Computed values

* Pt$_2$PdCa$_5$ in I4/mcm, #140: r2SCAN hull distance 7 meV atom⁻¹, cohesive energy E$_c$ 4.01 eV per atom, density of states at the Fermi level 0.37 per eV per atom, γ$_{bare}$ 7.04 mJ/(mol K²), density ρ 5.61 g/cm^3, formation energy with SOC -0.750 eV per atom
* Ga$_4$Co$_3$ in C2/m, #12: r2SCAN hull distance 34 meV atom⁻¹, cohesive energy E$_c$ 3.81 eV per atom, density of states at the Fermi level 0.24 per eV per atom, γ$_{bare}$ 3.85 mJ/(mol K²), density ρ 8.22 g/cm^3
* Ba2CeFeO6 in Fm-3m: r2SCAN+U hull distance 33 meV atom⁻¹, density of states at the Fermi level 0.22 per eV per atom, γ$_{bare}$ 5.1 mJ/(mol K²), density ρ 6.44 g/cm^3
* NiCe$_3$SiS$_7$ in P6$_3$, #173: r2SCAN hull distance 8 meV atom⁻¹, cohesive energy E$_c$ 5.29 eV per atom, density of states at the Fermi level 0.39 per eV per atom, γ$_{bare}$ 11.0 mJ/(mol K²), density ρ 4.68 g/cm^3
* SnPdEr in Pnma, #62: r2SCAN (remark: 4f levels left out) hull distance 14 meV atom⁻¹, density of states at the Fermi level 0.40 per eV per atom, γ$_{bare}$ 2.82 mJ/(mol K²), density ρ 10.1 g/cm^3, formation energy with SOC -0.967 eV per atom
* FeCrNbTa in F-43m, #216: r2SCAN hull distance 110 meV atom⁻¹, cohesive energy E$_c$ 5.57 eV per atom, density of states at the Fermi level 0.39 per eV per atom, γ$_{bare}$ 3.64 mJ/(mol K²), density ρ 11.02 g/cm^3, formation energy with SOC 0.058 eV per atom
* InGa8Al2 in C2/m: r2SCAN hull distance 109 meV atom⁻¹, cohesive energy E$_c$ 2.83 eV per atom, density of states at the Fermi level 0.33 per eV per atom, γ$_{bare}$ 8.7 mJ/(mol K²), density ρ 5.58 g/cm^3
* PdCa$_2$P$_3$ in P2$_1$/c, #14: r2SCAN hull distance 59 meV atom⁻¹, cohesive energy E$_c$ 4.08 eV per atom, density of states at the Fermi level 0.36 per eV per atom, γ$_{bare}$ 5.10 mJ/(mol K²), density ρ 3.84 g/cm^3
* UMnRbSe$_3$ in Cmcm, #63: r2SCAN+rVV10 hull distance 10 meV atom⁻¹, cohesive energy E$_c$ 4.47 eV per atom, density of states at the Fermi level 0.20 per eV per atom, γ$_{bare}$ 2.88 mJ/(mol K²), density ρ 5.87 g/cm^3, formation energy with SOC -1.395 eV per atom
* BiPbPdRb in R3m, #160: r2SCAN+rVV10 hull distance 43 meV atom⁻¹, cohesive energy E$_c$ 3.08 eV per atom, density of states at the Fermi level 0.26 per eV per atom, γ$_{bare}$ 2.40 mJ/(mol K²), density ρ 7.72 g/cm^3, formation energy with SOC -0.339 eV per atom
* YCe$_3$La$_2$N$_6$ in C2/m, #12: r2SCAN hull distance 18 meV atom⁻¹, cohesive energy E$_c$ 6.06 eV per atom, density of states at the Fermi level 0.56 per eV per atom, γ$_{bare}$ 15.7 mJ/(mol K²), density ρ 7.20 g/cm^3
* Nb2CoIr5 in Amm2: r2SCAN hull distance 8 meV atom⁻¹, cohesive energy E$_c$ 7.23 eV per atom, density of states at the Fermi level 0.39 per eV per atom, γ$_{bare}$ 7.44 mJ/(mol K²), density ρ 17.26 g/cm^3, formation energy with SOC -0.576 eV per atom
* RuCoSe$_2$ in P-4m2, #115: r2SCAN+rVV10 hull distance 218 meV atom⁻¹, cohesive energy E$_c$ 4.47 eV per atom, density of states at the Fermi level 0.36 per eV per atom, γ$_{bare}$ 3.40 mJ/(mol K²), density ρ 6.94 g/cm^3
* FeGaGe in Fddd: r2SCAN hull distance 107 meV atom⁻¹, cohesive energy E$_c$ 3.76 eV per atom, density of states at the Fermi level 0.47 per eV per atom, γ$_{bare}$ 3.36 mJ/(mol K²), density ρ 7.53 g/cm^3
* ZnVTi$_2$C in P4/mmm, #123: r2SCAN hull distance 65 meV atom⁻¹, cohesive energy E$_c$ 5.10 eV per atom, density of states at the Fermi level 0.59 per eV per atom, γ$_{bare}$ 6.95 mJ/(mol K²), density ρ 5.42 g/cm^3
* Ga$_4$Ni$_2$Y$_3$ in C2/m, #12: r2SCAN hull distance 26 meV atom⁻¹, cohesive energy E$_c$ 4.35 eV per atom, density of states at the Fermi level 0.44 per eV per atom, γ$_{bare}$ 9.27 mJ/(mol K²), density ρ 6.45 g/cm^3
* PdNiFe$_2$ in P4/mmm, #123: r2SCAN hull distance 29 meV atom⁻¹, cohesive energy E$_c$ 4.61 eV per atom, density of states at the Fermi level 0.61 per eV per atom, γ$_{bare}$ 5.76 mJ/(mol K²), density ρ 9.22 g/cm^3
* Rh$_2$LiGe in Fm-3m, #225: r2SCAN hull distance 0.0 meV atom⁻¹, cohesive energy E$_c$ 4.76 eV per atom, density of states at the Fermi level 0.25 per eV per atom, γ$_{bare}$ 2.36 mJ/(mol K²), density ρ 9.42 g/cm^3
* InPtPd$_6$ in C2/m, #12: r2SCAN hull distance 8 meV atom⁻¹, cohesive energy E$_c$ 4.35 eV per atom, density of states at the Fermi level 0.98 per eV per atom, γ$_{bare}$ 18.40 mJ/(mol K²), density ρ 12.74 g/cm^3, formation energy with SOC -0.264 eV per atom
* Cr$_2$Sc$_5$C$_7$ in Cmmm, #65: r2SCAN hull distance 19 meV atom⁻¹, cohesive energy E$_c$ 6.25 eV per atom, density of states at the Fermi level 0.21 per eV per atom, γ$_{bare}$ 6.9 mJ/(mol K²), density ρ 4.17 g/cm^3
* Sn$_5$Ag$_6$ in C2/c, #15: r2SCAN hull distance 94 meV atom⁻¹, cohesive energy E$_c$ 2.95 eV per atom, density of states at the Fermi level 0.36 per eV per atom, γ$_{bare}$ 9.2 mJ/(mol K²), density ρ 8.36 g/cm^3, formation energy with SOC 0.097 eV per atom
* Ni$_2$SrSi in R-3m, #166: r2SCAN hull distance 12 meV atom⁻¹, cohesive energy E$_c$ 4.44 eV per atom, density of states at the Fermi level 0.55 per eV per atom, γ$_{bare}$ 5.20 mJ/(mol K²), density ρ 5.29 g/cm^3
* Ga$_9$Mn$_2$Ca in P6/mmm, #191: r2SCAN hull distance 109 meV atom⁻¹, cohesive energy E$_c$ 3.01 eV per atom, density of states at the Fermi level 0.36 per eV per atom, γ$_{bare}$ 10.1 mJ/(mol K²), density ρ 6.10 g/cm^3
* VWMo3 in Cmcm: r2SCAN hull distance 7 meV atom⁻¹, cohesive energy E$_c$ 5.99 eV per atom, density of states at the Fermi level 0.42 per eV per atom, γ$_{bare}$ 4.95 mJ/(mol K²), density ρ 11.42 g/cm^3, formation energy with SOC -0.082 eV per atom
* PtVB in Cmcm, #63: r2SCAN hull distance 38 meV atom⁻¹, cohesive energy E$_c$ 6.18 eV per atom, density of states at the Fermi level 0.58 per eV per atom, γ$_{bare}$ 4.08 mJ/(mol K²), density ρ 12.7 g/cm^3, formation energy with SOC -0.661 eV per atom
* IrNi in R-3m, #166: r2SCAN hull distance 42 meV atom⁻¹, cohesive energy E$_c$ 5.87 eV per atom, density of states at the Fermi level 1.08 per eV per atom, γ$_{bare}$ 5.10 mJ/(mol K²), density ρ 16.37 g/cm^3, formation energy with SOC 0.007 eV per atom
* CaCoPtGe2 in I-4m2: r2SCAN hull distance 7 meV atom⁻¹, cohesive energy E$_c$ 4.67 eV per atom, density of states at the Fermi level 0.34 per eV per atom, γ$_{bare}$ 4.05 mJ/(mol K²), density ρ 8.26 g/cm^3, formation energy with SOC -0.614 eV per atom
* ZrSc$_2$N$_2$ in Immm, #71: r2SCAN hull distance 68 meV atom⁻¹, cohesive energy E$_c$ 6.35 eV per atom, density of states at the Fermi level 0.51 per eV per atom, γ$_{bare}$ 6.00 mJ/(mol K²), density ρ 4.90 g/cm^3
* Au$_6$SrGe$_3$ in R3, #146: r2SCAN hull distance 100 meV atom⁻¹, cohesive energy E$_c$ 3.59 eV per atom, density of states at the Fermi level 0.41 per eV per atom, γ$_{bare}$ 9.7 mJ/(mol K²), density ρ 11.46 g/cm^3, formation energy with SOC -0.196 eV per atom
* ordered ScSe$_{0.25}$S$_{0.75}$ in Pm-3m, #221: r2SCAN hull distance 62 meV atom⁻¹, cohesive energy E$_c$ 5.45 eV per atom, density of states at the Fermi level 0.54 per eV per atom, γ$_{bare}$ 2.56 mJ/(mol K²), density ρ 4.01 g/cm^3
* ZnNi$_2$Ti in Fm-3m, #225: r2SCAN hull distance 0.0 meV atom⁻¹, cohesive energy E$_c$ 4.28 eV per atom, density of states at the Fermi level 0.66 per eV per atom, γ$_{bare}$ 6.28 mJ/(mol K²), density ρ 7.80 g/cm^3
* InSr in I4/mmm, #139: r2SCAN hull distance 0.0 meV atom⁻¹, cohesive energy E$_c$ 2.66 eV per atom, density of states at the Fermi level 0.47 per eV per atom, γ$_{bare}$ 2.22 mJ/(mol K²), density ρ 5.10 g/cm^3